First-principles data

Task: estimate the PBEsol+DMFT at 600 K, paramagnetic result for TmCrF6 (Fm-3m) (remark: 4f moments left out; 4f levels left out).
Answer: max. local √⟨m_z²⟩ (DMFT) 3.02 μ_B, max. long-lived local moment mz (DMFT, PM phase) 2.93 μ_B and paramagnetic bandgap Eg calculated with DMFT 3.5 eV

Task: estimate the DFT (r2SCAN) result for PtAuBi (F-43m).
Answer: ε2^inter(3 eV) 12 and ε2^inter(5 eV) 6.6

Q: What does DFT (r2SCAN) give for SrAgPdF₆ (P3̄1c, trigonal) (remark: has imaginary modes; may be too low, without LO-TO splitting)?
A: The highest phonon frequency ω_max is 448 1/cm.

Task: estimate the DFT (r2SCAN) result for CsAlS2 (C2/c) (+0.8% uniaxial strain along [010]).
Answer: energy relative to the unstrained structure 0.114 meV/atom and applied uniaxial stress (σ > 0 for tension) 0.147 GPa

Task: estimate the DFT (r2SCAN) result for AgAsS (Pnma, orthorhombic).
Answer: B0 53 GPa

Q: What does hybrid DFT (HSE06) give for the (C_Si + Oᵢ) complex in β-silicon nitride (remark: C_Si–O_i(-4) can rearrange into a lower defect; some electrons of C_Si–O_i(-4) may be the host's own; C_Si–O_i(-4) may not be converged; some electrons of C_Si–O_i(-6) may be the host's own; C_Si–O_i(-6) may not be converged; C_Si–O_i can rearrange into a lower defect)?
A: The charge-state transition level (4-/6-) referenced to the VBM is 5.76 eV and the charge-state transition level (4-/6-) under the CBM is 0.01 eV.

Q: What does hybrid DFT (HSE06) give for tetragonal Na3SbS4 (P-421c)?
A: The E_f is -0.9 eV atom⁻¹.

Q: What does r2SCAN+U and HSE06 give for RbFe₃(SeO₄)₂(OH)₆ (R3̄m, rhombohedral)?
A: The clamped-ion dielectric permittivity ε(∞) is 3.22, the ε_ion is 4.66, the refractive index (RI) is 1.80, the birefringence is 0.072, the optical reflectivity at photon energies below Eg is 0.081 and the electronic part of the polarisability (αel) is 29.2 Å³ per formula unit.

Task: estimate the r2SCAN with spin–orbit coupling result for SrSc₂S₄ (Pnma, orthorhombic).
Answer: intrinsic thermopower at 900 K with a scattering rate proportional to the density of states -499 μV/K

Q: What does r2SCAN with spin–orbit coupling give for conduction electrons in Zn(NH₃)₂Se₄ (P2₁, monoclinic)?
A: The thermopower S with 1e+18 carriers/cm³ at 900 K is -653 μV/K, the thermopower S with 1e+19 carriers/cm³ at 900 K is -463 μV/K, the thermopower S with 1e+20 carriers/cm³ at 900 K is -267 μV/K and the thermopower S with 1e+21 carriers/cm³ at 900 K is -102 μV/K.

Q: What does hybrid DFT (HSE06) give for CsRb₂FeCl₅ (I4/mcm, tetragonal)?
A: The calculated VBM–CBM gap is 3.7 eV.

Q: What does r2SCAN shifted to the HSE06 gap give for Li₄PN₃ (Cc, monoclinic)?
A: The refractive index in the long-wavelength limit is 1.94, the clamped-ion dielectric permittivity ε(∞) is 3.78, the RI at 589 nm is 1.99, the birefringence Δn at long wavelengths is 0.148, the birefringence Δn at 589 nm is 0.161 and the constringence is 26.

Q: What does DFT (r2SCAN) give for PrAu2In4 (Pnma)?
A: The number of 5d electrons per praseodymium atom in filled states is 2.4, the EF-referenced center of mass of the occupied Pr 5d partial DOS is -2.48 eV, the number of 5d electrons per gold atom in filled states is 9.5, the EF-referenced center of mass of the occupied Au 5d partial DOS is -5.30 eV, the number of 5s electrons per indium atom in filled states is 1.2 and the EF-referenced center of mass of the occupied In 5s partial DOS is -5.81 eV.

Task: estimate the hybrid DFT (HSE06) result for Pb₃Sn₂S₄Se (100) (I4mm, tetragonal) (d_slab = 8.3 Å).
Answer: calculated VBM–CBM gap 1.3 eV

Task: estimate the DFT (r2SCAN) result for ScRh₄PdGa₂ (P4/mmm, tetragonal).
Answer: ħω_p (intraband, unscreened) 2.83 eV, minimum principal-axis bare plasma energy ħω_p,min 2.22 eV, lowest plasmon frequency 13.47 eV, total solar absorptance of an opaque surface 43 %, daylight transmittance of a 10 nm film 20 % and hyperbolic bandwidth 0.00 eV

Task: estimate the the RPA on formation and cohesion (on r2SCAN's orbitals) result for Pd₆Zn₂B (Fm3̄m, cubic).
Answer: E_coh (RPA) 3.69 eV atom⁻¹ and formation energy E_f at the RPA level -0.44 eV atom⁻¹